Computed values

monoclinic thorium protactinium nitride (Th2PaN3) (C2/m, no. 12) | r2SCAN meta-GGA | nearest neighbours (Pa–N) 2.42 Å | nearest neighbours (Th–N) 2.54 Å
orthorhombic rubidium potassium arsenide (RbKAs3) (Fmmm, no. 69) | r²SCAN+rVV10 shifted to the HSE06 gap | theoretical onset above band gap 0.02 eV | onset of direct absorption at 10 per μm 1.57 eV | efficiency of an ideal solar cell 0.5 μm thick by direct absorption 25.4 %
orthorhombic NaSiP (Cmcm, no. 63) | r2SCAN meta-GGA | colour CIELAB (L*) 57 | colour CIELAB (a*) 0.00 | colour CIELAB (b*) -6 | colour CIELAB (C*) 6
InAs0.6875P0.3125/In0.9375Al0.0625As on InAs0.875P0.125(001) | HSE06 + spin-orbit coupling | electron barrier from the first layer into the second -0.0577 eV | hole barrier from the first layer into the second -0.0627 eV | theoretical first layer's gap 0.552 eV | theoretical second layer's gap 0.431 eV
orthorhombic lanthanum tantalum oxide (LaTa3O9) (Pnma, no. 62), neutral native La interstitial, 52-atom cell, from the pure elements | HSE06 hybrid DFT (remark: doubtful: it includes the strain energy of another functional's geometry) | formation energy 0.9 eV
TaRh2Zn (I4/mmm), (100) surface, 8.1 Å film | BLYP | density of states within about 0.2 eV of the Fermi level 0.794 states/eV per atom
RuSeS (Pmn21) | r²SCAN shifted to the HSE06 gap | refractive index at long wavelengths 3.72 | electronic permittivity 13.8 | refractive index at 589 nm 4.59 | birefringence at long wavelengths 0.283 | birefringence at 589 nm 0.770 | onset of direct absorption at 1 per μm 2.11 eV
orthorhombic francium iron selenide (Fr2FeSe2) (Ibam, no. 72) | r²SCAN+rVV10 | site moments (Fe) 3.38 μB | site moments (Se) 0.11 μB
hexagonal titanium niobium sulfide (TiNb4S8) (P63/mmc, no. 194), (10-10) surface, half a plane of Nb termination above 2 S, 2 S, TiNb2, 2 S, 2 S, 2 Nb and 2 S | r2SCAN meta-GGA | tensile surface stress averaged over directions 0.6 N/m
cubic CO2 (Pa-3, no. 205), at 2 GPa | HSE06+D3 | theoretical smallest direct gap 8.791 eV
hexagonal CaSiTeO6 (P-6c2, no. 188), +4.5% uniaxial strain along [0001] | r²SCAN+D3(BJ)-ATM | lowest optical phonon at the zone centre (negative if imaginary) 56.77 cm⁻¹ | mean electronic relative permittivity 3.148 | long-wavelength refractive index (mean over directions) 1.774 | birefringence (extraordinary less ordinary index) -0.136
orthorhombic Ta-Mn-Co-Ir compound TaMnCoIr (Pmmm, no. 47) | r2SCAN meta-GGA | field gradient Vzz (Ta) 13.4 ×10²¹ V/m² | quadrupole coupling size (Ta) 1029 MHz | highest NQR line (Ta) 219 MHz | field gradient Vzz (Mn) -1.95 ×10²¹ V/m² | field gradient's asymmetry (Mn) 0.35
tetragonal Mn-Pd-Ga compound MnPd14Ga (P4/mmm, no. 123) | r2SCAN meta-GGA | energy above hull 12 meV/atom | cohesive energy 4.19 eV/atom | density 11.3 g/cm³
Y2Au4ZnGa3 (P-4m2) | r2SCAN meta-GGA | states at the Fermi level per eV per atom of its element (Y 4d) 0.91 | states at the Fermi level per eV per atom of its element (Au 5d) 0.11 | states at the Fermi level per eV per atom of its element (Zn 3d) 0.011 | states at the Fermi level per eV per atom of its element (Ga 4s) 0.043 | states at the Fermi level per eV per atom of its element (Ga 4p) 0.47
monoclinic cesium lithium protactinium telluride (CsLiPaTe3) (P21/m, no. 11) | r²SCAN+rVV10 | quadrupole coupling size (Li) 0.032 MHz | highest NQR line (Li) 0.019 MHz
rhombohedral Ti2Co2Ir2BeZn (R-3m, no. 166) | r2SCAN meta-GGA | largest atomic moment 0.80 μB | magnetisation 0.00 T | size of the spin polarisation at Fermi level 0.00 % | lead of parallel spins over the best other order -13 meV per magnetic atom
Mg2PtAl (P63/mmc) | DFT (PBEsol) | bulk modulus 96 GPa
CuMnCrSe4 (Imma) | r2SCAN meta-GGA | elastic constant (C11) 118 GPa | elastic constant (C12) 51.0 GPa | elastic constant (C13) 57.9 GPa | elastic constant (C22) 119 GPa | elastic constant (C23) 57.7 GPa | elastic constant (C33) 110 GPa
rhombohedral lanthanum molybdenum oxide (La7Mo7O30) (R-3, no. 148), at 300 K | r²SCAN+U | median free path (heat carriers) 26 nm | median speed (heat carriers) 2.4 km/s | median lifetime (heat carriers) 9.1 ps
orthorhombic Ta-Rh compound TaRh5 (Cmmm, no. 65) | DFT (PBEsol) | density of states within about 0.2 eV of the Fermi level 0.806 states/eV per atom | shear modulus (Hill average) 158.8 GPa | Young's modulus (Hill average) 402.2 GPa | Poisson's ratio (Hill average) 0.267 | longitudinal speed of sound in a polycrystal 6.032 km/s | transverse speed of sound in a polycrystal 3.403 km/s
orthorhombic AlBO3 (Pna21, no. 33) | r2SCAN meta-GGA | magnetic moment 0.0 μB per atom
hexagonal Tb-Pt-In compound TbPt2In (P63/mmc, no. 194) | r2SCAN meta-GGA | shear modulus 41.4 GPa | Young's modulus 113 GPa | Poisson ratio 0.36 | density 13.6 g/cm³ | hydrostatic bulk modulus 135 GPa | universal anisotropy index 0.21
rhombohedral gallium aluminum arsenide (Ga5Al3As8) (R3m, no. 160) | TM | theoretical widest gap near the Fermi level 1.054 eV | theoretical gap between filled and empty levels 1.054 eV
Cu5As2 (Ibam) | r2SCAN meta-GGA | mean Bader charge (Cu) 0.20 e | mean Bader charge (As) -0.51 e
C20H26N4O6 (P-1) | HSE06 hybrid DFT | theoretical least direct gap 4.57 eV | theoretical band gap with spin-orbit coupling 4.32 eV
monoclinic copper phosphide (CuP2) (P21/c, no. 14) | r2SCAN meta-GGA | magnetic moment 0.0 μB per atom
monoclinic Sr-Pd-In compound SrPdIn4 (P21/m, no. 11) | PET-OMAD-S (machine-learned potential) | volume 24 Å³ per atom
trigonal Fe-Co-Ni compound FeCo8Ni3 (P-31m, no. 162) | r2SCAN meta-GGA | volume 11 Å³ per atom
orthorhombic MgScO(BO3) (Pnma, no. 62) | r2SCAN meta-GGA | shear modulus 72.0 GPa | Young's modulus 186 GPa | Poisson ratio 0.29 | density 3.35 g/cm³ | hydrostatic bulk modulus 144 GPa | universal anisotropy index 0.72; vs measured: density 3.325 g/cm³ (warwickite, X-ray diffraction)
tetragonal strontium palladium phosphide (Sr2Pd4P3) (I-4m2, no. 119) | r2SCAN meta-GGA | unscreened plasma energy of free electrons 3.33 eV | least unscreened plasma energy over polarisations 1.96 eV | lowest plasmon 14.20 eV | plasmonic quality −ε1/ε2 at 633 nm 0.12 | sunlight absorbed by an opaque piece 50 % | daylight through a 10 nm film 39 %
Fr3VOF5 (I4mm) | r²SCAN+U | Curie Weiss temperature -0.19 K
Hf7Co3 (P63mc) | r2SCAN meta-GGA | mean Bader charge (Hf) 0.93 e | mean Bader charge (Co) -2.17 e